SrAgO2 (#123), -0.8% uniaxial strain along [001]
functional: HISS
remark: without LO-TO splitting
top zone-centre optical mode: 574 1/cm

Th3P4-type Nd3Se4
functional: r2SCAN+rVV10
density of states at the Fermi level: 0.70 per eV per atom

β-Si3N4 (P63/m), Ti on Si's site
functional: r2SCAN with HSE06 band edges
emission FWHM at 300 K for hole capture in charge state -1: 0.67 eV

Sc3MgZr4 (#2)
functional: r2SCAN
mean Bader basin volume V_Bader of Sc: 17.7 Å3
mean Bader basin volume V_Bader of Mg: 14.2 Å3
mean Bader basin volume V_Bader of Zr: 30.7 Å3